Calculated properties

crystal	functional	remark	unit-cell volume (4 atoms) [Å³]
hexagonal graphite (carbon)	PBE0	it relaxed far from the starting structure	43.20